First-principles data

tetragonal CeBiTe (space group No. 129) (biaxial ε∥ = -1.5%, (100) plane) was studied in GGA-PBEsol (remark: doubtful), where its electronic density of states near the Fermi level (within about 0.2 eV) equals 3.119 states/eV per atom.
Within GGA-PBEsol, tetragonal Ru₂Al₃ (space group No. 139) (biaxial ε∥ = -3%, (110) plane) is found to have a lowest Γ-point phonon frequency excluding acoustic modes (imaginary reported as negative) of 139.3 cm-1.
Within HSE, orthorhombic KAg₂Cd₂F₇ (space group No. 44) is found to have a calculated minimum direct band gap of 3.65 eV and a calculated band gap with SOC of 2.58 eV.
orthorhombic Na₂MnCl₄ (space group No. 55) was studied in r2SCAN+U, where its ⟨q_Bader⟩(Na) equals 0.89 e, its ⟨q_Bader⟩(Mn) equals 1.46 e and its ⟨q_Bader⟩(Cl) equals -0.81 e.
triclinic Ti₈O₁₃ (space group No. 2) was studied in HSE, where its calculated band-gap energy equals 1.81 eV.
Within r²SCAN, orthorhombic Ga₄SnS₇ (space group No. 31) is found to have a hydrostatic pressure coefficient of the energy gap of -37.2 meV/GPa, a calculated dE_g/d ln V of 0.99 eV, a calculated hydrostatic deformation potential of the lowest direct gap (dE/d ln V) of 0.88 eV and a bulk modulus under hydrostatic loading of 26.5 GPa.
Within GGA-PBEsol, orthorhombic TaAu₃ (space group No. 59) is found to have an elastic Debye temperature θD of 247.9 K.
monoclinic C₈H₅FeNO₂S (space group No. 11) was studied in r2SCAN+rVV10, where its number of electrons in occupied 2p states per N atom equals 3.8, its barycentre of the filled part of the N 2p band referenced to the valence band edge Ev equals -4.24 eV, its number of electrons in occupied 1s states per H atom equals 0.7, its barycentre of the filled part of the H 1s band referenced to the valence band edge Ev equals -6.98 eV, its number of electrons in occupied 3d states per Fe atom equals 6.7 and its barycentre of the filled part of the Fe 3d band referenced to the valence band edge Ev equals -2.34 eV.
Within r2SCAN with HSE06 band edges, Cr on Zn's site in orthorhombic ZnSiN2 (space group Pna21) (remark: further charges may be stable) is found to have an unpaired electron number in the q = +2 state of 2, an unpaired electron number in the q = +1 state of 3, an unpaired electron number in the q = 0 state of 4 and an unpaired electron number in the q = -1 state of 5.
Within r2SCAN+rVV10, orthorhombic AlPoCl (space group No. 58) is found to have an E above hull of 5 meV atom⁻¹, an atomization energy per atom of 3.47 eV atom⁻¹, a ρ of 4.88 g/cm3 and a DFT+SOC formation energy of -0.899 eV atom⁻¹.
tetragonal Lu₂WMo (space group No. 99) was studied in HSE (remark: doubtful: it includes the strain energy of another functional's geometry), where its formation energy from the elements equals 0.20 eV atom⁻¹.
Fr2ScBr5 (space group P4/mmm) was studied in HSE, where its calculated band-gap energy equals 4.07 eV.